r²SCAN+rVV10 predicts that NaLiBeI4 (I-4) has a ρ of 3.50 g/cm³ and a cohesive energy of 2.82 eV/atom.